Simulation summary

Within r²SCAN, La3Fe2C6 (space group P21/m) is found to have an E<sub>form</sub> of -0.2 eV atom⁻¹.

Within r²SCAN + SOC, electrons in Sb4Te3Se3 (space group Cm) (remark: The undoped crystal's own electrons and holes change the coefficient by 10 μV/K or more up to 10¹⁸ per cm³ at 300 K, up to 10¹⁹ at 600 K and up to 10¹⁹ at 900 K, and the second set's often at heavier doping and lower temperature too. Those values, of which some even have their sign reversed, hang on the gap, and on giving electrons and holes the same relaxation time. r2SCAN usually makes a gap too narrow. HSE06 gives these bands a gap of 0.06 eV) is found to have a Seebeck coefficient at 600 K and a carrier concentration of 1e+18 cm⁻³ of 1 μV K⁻¹, a Seebeck coefficient at 600 K and a carrier concentration of 1e+19 cm⁻³ of -138 μV K⁻¹ and a Seebeck coefficient at 600 K and a carrier concentration of 1e+20 cm⁻³ of -110 μV K⁻¹.